| compound | space group | system | theory | remark | result | observed |
|---|---|---|---|---|---|---|
| GeSiB5 | C2 | - | r²SCAN+rVV10 | - | magnetic moment 0.00 μB/atom | - |
| Na2BaGeTe4 | I-42m, #121 | - | r²SCAN+rVV10 | - | energy above hull 10 meV/atom; cohesive energy 3.33 eV/atom; density 4.94 g/cm³; formation energy with spin-orbit coupling -1.001 eV/atom | - |
| Fe$_{2}$Co$_{3}$ | C2/m, monoclinic | - | DFT (r2SCAN) | - | site moments (Fe) 2.90 μB | - |
| CoPdGe | P-62m, hexagonal | double counting: fixed, bands: pbesol, kelvin: 600 | PBEsol+DMFT at 600 K with a fixed double counting, paramagnetic | - | paramagnet's gap by DMFT 0.0 eV; mass enhancement by DMFT 1.85; electronic heat capacity coefficient γ by DMFT, per formula unit 15.2 mJ/(mol K²); paramagnet's largest lasting local moment along one axis by DMFT 0.59 μB; largest instantaneous local moment along one axis by DMFT 1.45 μB | - |
| Ba$_{9}$Ge$_{4}$O | I4/m, tetragonal | - | DFT (r2SCAN) | - | bulk over shear modulus 1.74; longitudinal sound speed 3.07 km/s; transverse sound speed 1.75 km/s; mean sound speed 1.94 km/s; Debye temperature 175 K; minimum lattice thermal conductivity 0.33 W/(m K) | - |
| BiRhS | P2$_{1}$3, cubic | V$_\text{S}$, in the growth that favours it most | r²SCAN with HSE06 band edges | - | formation energy with Fermi level at valence band top (charge 0) 1.69 eV | - |
| La$_{3}$Ga$_{5}$ZrO$_{14}$ | P321, trigonal | (10-10)-oriented surface | r²SCAN+rVV10 | from the mean of two faces 1.0 eV apart; a learned potential puts a cut that couldn't be used 0.23 J/m² lower | surface semilocal electron affinity 2.98 eV; surface semilocal ionisation energy 7.50 eV | - |
| ScCl | R-3m | - | r²SCAN+rVV10 | - | states at the Fermi level 0.60 per eV per atom | - |
| GdRu$_{2}$SiP | I4mm, tetragonal | - | DFT (r2SCAN) | - | electrons per atom (filled shells, Gd 5d) 2.1; band centre from the Fermi level (filled shells, Gd 5d) -3.05 eV; electrons per atom (filled shells, Gd 4f) 7.1; band centre from the Fermi level (filled shells, Gd 4f) -5.21 eV; electrons per atom (filled shells, Ru 4d) 7.4; band centre from the Fermi level (filled shells, Ru 4d) -2.83 eV | - |
| K$_{2}$NaPuF$_{6}$ | P2$_{1}$/c, monoclinic | - | r²SCAN+U | - | energy above hull 50 meV/atom; density 4.42 g/cm³ | - |
| Al$_{2}$Si$_{2}$O$_{7}$ | C2/c, monoclinic | - | DFT (r2SCAN) | - | shear modulus 88 GPa; Young's modulus 220 GPa | - |
| TbHP$_{4}$O$_{12}$ | P2$_{1}$/c, monoclinic | - | r²SCAN shifted to the HSE06 gap | - | refractive index at long wavelengths 1.58; electronic permittivity 2.49; refractive index at 589 nm 1.59; birefringence at long wavelengths 0.012; birefringence at 589 nm 0.013; Abbe number 80 | - |
| Sc$_{4}$PdAl$_{3}$ | P4/mmm, tetragonal | - | DFT (r2SCAN) | - | interband ε2 (3 eV) 12; interband ε2 (5 eV) 8.5 | - |
| melt-quenched amorphous In$_{0.89}$Hf$_{0.11}$O$_{1.555}$ | - | - | r²SCAN+rVV10 | a learned potential made the glass | density 7.094 g/cm³; Young's modulus 108.316 GPa; mean coordination of the cations 5.689; mean bond length 2.150 Å; formation energy -2.017 eV/atom | - |
| Y$_{6}$C$_{2}$N | C2/m, monoclinic | - | r²SCAN+rVV10 | - | bulk modulus 72 GPa | - |
| La$_{2}$InO$_{2}$ | I4/mmm, tetragonal | - | DFT (r2SCAN) | - | shear modulus 31.3 GPa; Young's modulus 79.1 GPa; Poisson ratio 0.26; density 5.93 g/cm³; hydrostatic bulk modulus 54.9 GPa; universal anisotropy index 0.67 | - |
| ZnSeO$_{3}$ | Pbca, orthorhombic | - | DFT (r2SCAN) | - | rms displacement along one axis at 298 K (Zn) 0.100 Å; rms displacement along one axis at 298 K (Se) 0.088 Å; rms displacement along one axis at 298 K (O) 0.110 Å | - |
| TlC$_{6}$OF$_{5}$ | P-1, triclinic | mobile holes (h⁺) | r²SCAN with spin–orbit coupling | The holes are so heavy that they may hop rather than move in bands, which the calculation assumes | Seebeck coefficient at 300 K (doping 1e+18 per cm³) 672 μV/K; Seebeck coefficient at 300 K (doping 1e+19 per cm³) 474 μV/K; Seebeck coefficient at 300 K (doping 1e+20 per cm³) 279 μV/K; Seebeck coefficient at 300 K (doping 1e+21 per cm³) 103 μV/K | - |
| Cs$_{3}$Cd$_{2}$GeBr$_{9}$ | P-3m1, trigonal | - | r²SCAN+rVV10 | - | nearest neighbours (Cd–Br) 2.75 Å; nearest neighbours (Ge–Br) 2.75 Å; nearest neighbours (Cs–Br) 3.88 Å | - |
| CaTiSiO$_{5}$ | C2/c, monoclinic | - | r²SCAN+rVV10 | - | formation energy -3.38 eV/atom | CaTiSiO5 (P21/c): formation enthalpy -2603.3 kJ/mol (298 K) |
| La$_{4}$Se$_{3}$SCl$_{4}$ | Pm, monoclinic | +2.4% biaxial strain in the (001) plane, other dimensions held | DFT (PBEsol) | doubtful | mean electronic relative permittivity 6.928; long-wavelength refractive index (mean over directions) 2.632 | - |
| PdPO4·H2O | C2/c | - | DFT (r2SCAN) | - | nearest neighbours (H–O) 1.00 Å; nearest neighbours (P–O) 1.53 Å; nearest neighbours (Pd–O) 2.01 Å | - |
| YMgNi | P-62m | - | DFT (r2SCAN) | metallic, and in good metals electrons carry most of the heat | bulk over shear modulus 3.78; longitudinal sound speed 4.50 km/s; transverse sound speed 1.99 km/s; mean sound speed 2.25 km/s; Debye temperature 246 K; minimum lattice thermal conductivity 0.64 W/(m K) | - |
| BeSnAsP | Cc, monoclinic | (20-1)-oriented surface, terminated by P over Sn, from the bulk band edges | hybrid DFT (HSE06) | - | surface ionization energy 5.50 eV | - |